DFT results

compound  symmetry  theory  result
Ca3InSn2  P4/mmm  DFT-r2SCAN  unscreened plasma energy of the conduction electrons 5.52 eV; smallest principal value of unscreened ħω_p 3.92 eV; energy of the lowest plasmon mode 11.65 eV; plasmonic quality factor −ε<sub>1</sub>/ε<sub>2</sub> at 633 nm 1.3; solar energy absorption of an opaque layer 29 %; luminous transmittance of a 10 nm thick film 46 %
Zr5Si3B  P63/mcm  DFT-r2SCAN  unscreened plasma energy of the conduction electrons 2.76 eV; smallest principal value of unscreened ħω_p 2.07 eV; energy of the lowest plasmon mode 17.63 eV; solar energy absorption of an opaque layer 49 %; luminous transmittance of a 10 nm thick film 22 %; width of the photon-energy range with hyperbolic dispersion 0.00 eV
ordered LaPd<sub>2</sub>Ga<sub>0.5</sub>Al<sub>1.5</sub>  P-4m2  DFT-r2SCAN  unscreened plasma energy of the conduction electrons 4.30 eV; smallest principal value of unscreened ħω_p 2.60 eV; energy of the lowest plasmon mode 12.23 eV; plasmonic quality factor −ε<sub>1</sub>/ε<sub>2</sub> at 633 nm 0.76; solar energy absorption of an opaque layer 33 %; luminous transmittance of a 10 nm thick film 37 %
Ge6 Pr2 Zn3  Cmcm  DFT-r2SCAN  unscreened plasma energy of the conduction electrons 2.90 eV; smallest principal value of unscreened ħω_p 1.69 eV; energy of the lowest plasmon mode 14.98 eV; solar energy absorption of an opaque layer 44 %; luminous transmittance of a 10 nm thick film 16 %; width of the photon-energy range with hyperbolic dispersion 0.00 eV
Cu1 Ga1 Hf1 Pt1  F-43m  DFT-r2SCAN  unscreened plasma energy of the conduction electrons 3.31 eV; energy of the lowest plasmon mode 14.40 eV; onset of interband transitions 0.94 eV; plasmonic quality factor −ε<sub>1</sub>/ε<sub>2</sub> at 633 nm 0.26; solar energy absorption of an opaque layer 47 %; luminous transmittance of a 10 nm thick film 26 %
Ba1 La1 Te2  P6<sub>3</sub>/mmc  r2SCAN+rVV10  unscreened plasma energy of the conduction electrons 3.06 eV; smallest principal value of unscreened ħω_p 2.94 eV; energy of the lowest plasmon mode 1.35 eV; width of the transparency window above the plasmon 0.00 eV; solar energy absorption of an opaque layer 70 %; luminous transmittance of a 10 nm thick film 83 %
Be13 Ho1  Fm-3c  DFT-r2SCAN  unscreened plasma energy of the conduction electrons 4.24 eV; energy of the lowest plasmon mode 17.75 eV; solar energy absorption of an opaque layer 46 %; luminous transmittance of a 10 nm thick film 28 %; average interband ε₂ between 800 and 2500 nm 19
L12 Pt<sub>3</sub>In  -  DFT-r2SCAN  unscreened plasma energy of the conduction electrons 4.97 eV; energy of the lowest plasmon mode 22.95 eV; solar energy absorption of an opaque layer 38 %; luminous transmittance of a 10 nm thick film 12 %; average interband ε₂ between 800 and 2500 nm 27
Fe1 Mn1  P4/nmm  DFT-r2SCAN  unscreened plasma energy of the conduction electrons 2.87 eV; energy of the lowest plasmon mode 12.15 eV; plasmonic quality factor −ε<sub>1</sub>/ε<sub>2</sub> at 633 nm 0.13; solar energy absorption of an opaque layer 36 %; luminous transmittance of a 10 nm thick film 20 %; width of the photon-energy range with hyperbolic dispersion 0.00 eV
Y6BiSb2Se3  C2/m  r2SCAN+rVV10  unscreened plasma energy of the conduction electrons 3.96 eV; smallest principal value of unscreened ħω_p 3.76 eV; energy of the lowest plasmon mode 15.43 eV; solar energy absorption of an opaque layer 59 %; luminous transmittance of a 10 nm thick film 52 %; width of the photon-energy range with hyperbolic dispersion 0.00 eV
Ga1 Pt1 V4  Cmc2<sub>1</sub>  DFT-r2SCAN  unscreened plasma energy of the conduction electrons 2.40 eV; smallest principal value of unscreened ħω_p 1.50 eV; energy of the lowest plasmon mode 15.97 eV; solar energy absorption of an opaque layer 39 %; luminous transmittance of a 10 nm thick film 15 %; width of the photon-energy range with hyperbolic dispersion 0.00 eV
Ba1 Ge2 Zn2  I4/mmm  DFT-r2SCAN  unscreened plasma energy of the conduction electrons 6.21 eV; smallest principal value of unscreened ħω_p 4.07 eV; energy of the lowest plasmon mode 11.78 eV; plasmonic quality factor −ε<sub>1</sub>/ε<sub>2</sub> at 633 nm 0.34; solar energy absorption of an opaque layer 36 %; luminous transmittance of a 10 nm thick film 34 %
Mo2 Ta5 Ti5  C2/m  DFT-r2SCAN  unscreened plasma energy of the conduction electrons 3.82 eV; smallest principal value of unscreened ħω_p 3.55 eV; energy of the lowest plasmon mode 10.23 eV; plasmonic quality factor −ε<sub>1</sub>/ε<sub>2</sub> at 633 nm 0.28; solar energy absorption of an opaque layer 36 %; luminous transmittance of a 10 nm thick film 29 %
Al3 Mn1 Pd2 Ti3  P-62m  DFT-r2SCAN  unscreened plasma energy of the conduction electrons 2.26 eV; smallest principal value of unscreened ħω_p 2.20 eV; energy of the lowest plasmon mode 16.20 eV; solar energy absorption of an opaque layer 45 %; luminous transmittance of a 10 nm thick film 18 %; width of the photon-energy range with hyperbolic dispersion 0.00 eV
Cr3 Ta2 V1  R-3m  DFT-r2SCAN  unscreened plasma energy of the conduction electrons 4.47 eV; smallest principal value of unscreened ħω_p 4.33 eV; energy of the lowest plasmon mode 11.40 eV; solar energy absorption of an opaque layer 39 %; luminous transmittance of a 10 nm thick film 8 %; width of the photon-energy range with hyperbolic dispersion 0.00 eV
In4 Mg3 Sr2  Cmce  DFT-r2SCAN  unscreened plasma energy of the conduction electrons 3.69 eV; smallest principal value of unscreened ħω_p 2.74 eV; energy of the lowest plasmon mode 10.85 eV; plasmonic quality factor −ε<sub>1</sub>/ε<sub>2</sub> at 633 nm 0.78; solar energy absorption of an opaque layer 30 %; luminous transmittance of a 10 nm thick film 27 %